First-principles data

- Ga2S3 [R-3m, #166]: HSE06+D3 unit cell volume (hexagonal axes) 270.9 Å³, number of atoms in the cell 15
- Au: r2SCAN+rVV10 unit cell volume 68.92 Å³, number of atoms in the cell 4, volume per atom 17.23 Å³
- Nb2InC MAX phase: PW91 volume of the conventional unit cell (Z = 2) 128.1 Å³
- TaSiC2 [P63mc, #186]: MACE-MPA-0 (machine-learned potential) unit-cell volume (8 atoms) 99.74 Å³
- K4H4SeS3 [P1, #1]: PBEsol cell volume V 379.6 Å³, number of atoms in the cell 12
- MgTiS2Cl2 [P-3m1]: r2SCAN+rVV10 unit cell volume 124.3 Å³, number of formula units Z 1
- Ba6RhAg [R-3, #148]: r2SCAN conventional cell volume (hexagonal axes, 24 atoms) 1246 Å³
- CH3F [P21/c, #14]: r2SCAN+D3(BJ) volume of the unit cell (20 atoms) 169.9 Å³
- SbB3O6 [Cmc21, #36]: r2SCAN volume of the unit cell 518.4 Å³, number of formula units Z 4
- Ag2Pt3S4 [P21/c, #14]: r2SCAN+rVV10 conventional cell volume (18 atoms) 324.9 Å³
- Ba2MoO4 [I4/mmm, #139]: r2SCAN unit cell volume 219.7 Å³, number of formula units Z 2
- Ba3Pb3Sr2Ta4O18 [P-6]: HSE06 unit cell volume 489.1 Å³, number of atoms in the cell 30
- CsBeP [C2/m, #12]: r2SCAN unit-cell volume (12 atoms) 327.8 Å³
- CuW2O6 [Immm, #71]: r2SCAN+rVV10 unit cell volume (Z = 4) 409.7 Å³
- TaNb2Cr2Mo [Cmmm]: HSE06 unit cell volume 183.7 Å³, number of atoms in the cell 12, volume per atom 15.31 Å³
- Fe14AlGa [Cmmm, #65]: PBEsol volume of the conventional unit cell 357.1 Å³, number of atoms in the cell 32